Calculated properties

* Nb8Rh [I4/mmm]: PET-MAD-S 1.6 (machine-learned potential) unit cell volume (18 atoms) 316.7 Å³, volume per atom 17.59 Å³
* HgGe2O5 [#15]: r²SCAN unit cell volume (32 atoms) 375.4 Å³
* Y3Mn6Al2 [I-42m]: PBE unit cell volume 788.9 Å³, number of atoms in the cell 44
* C6H6AgN3O4 [#14]: r2SCAN+rVV10 unit cell volume (Z = 4) 782.4 Å³
* Ti3V2C3N2 [#139]: MACE-MPA-0 (machine-learned potential) unit cell volume 190.9 Å³, number of atoms in the cell 20
* TmZn [Pm-3m]: r2SCAN+rVV10 unit cell volume 41.82 Å³, number of atoms in the cell 2
* Ag2CdSnSe2Te2 [#39]: PET-OMat-S (machine-learned potential) unit cell volume 1026 Å³, number of formula units Z 4
* YPd2Si2 [#139]: PBE unit cell volume (10 atoms) 172.7 Å³
* MgFePd6 [#107]: PET-OMat-S (machine-learned potential) unit cell volume 242.4 Å³, number of atoms in the cell 16, volume per atom 15.15 Å³
* ZrSiC2 [#115]: vdW-DF2 unit cell volume (4 atoms) 56.30 Å³
* PtPd2Al [#69]: PET-MAD-S 1.6 (machine-learned potential) unit cell volume (Z = 8) 469.8 Å³
* titanium dioxide [#137]: PBEsol+SOC unit cell volume (Z = 2) 57.99 Å³
* La16Bi15InO48 [#146]: B3LYP unit cell volume (hexagonal axes, 240 atoms) 4346 Å³
* B3 magnesium sulfide: r2SCAN+D3 unit cell volume (Z = 4) 178.8 Å³, volume per atom 22.35 Å³
* In4GaBAl2Sb8 [#8]: MACE-MPA-0 (machine-learned potential) unit cell volume 1005 Å³, number of formula units Z 2
* Ca3Ce2PuN6 [#12]: r²SCAN unit cell volume 372.0 Å³, number of formula units Z 2